Computed values

DFT (r2SCAN) run on Co1 La1 Ru1 Si2 Sr1 (space group P-4m2) finished: volume of the unit cell = 273.4 Å³, number of atoms in the cell = 12, volume per atom = 22.78 Å³
DFT (r2SCAN) run on RbMgP3O6 (space group R3) finished: unit cell volume (hexagonal axes, 33 atoms) = 535.6 Å³
GFN1-xTB (tight binding) run on Co4 Ge1 Si3 (space group R3) finished: unit cell volume (hexagonal axes) = 278.2 Å³, number of formula units Z = 3
DFT (r2SCAN) run on Mg1 S1 (space group P63/mmc) finished: cell volume V = 84.48 Å³, number of formula units Z = 2
DFT (r2SCAN) run on MgAl2S4 (space group Pnma) finished: conventional cell volume (Z = 4) = 537.9 Å³
PET-MAD-S 1.6 (machine-learned potential) run on Pb4HgSe5 (space group I4/mmm) finished: unit cell volume = 571.2 Å³, number of atoms in the cell = 20, volume per atom = 28.56 Å³
r²SCAN+U run on Au1 Cu1 O6 Pt2 (space group Cmmm) finished: unit cell volume (Z = 2) = 239.0 Å³
DFT (r2SCAN) run on LiYCu2Ge2 (space group P-3m1) finished: unit cell volume = 97.50 Å³, number of atoms in the cell = 6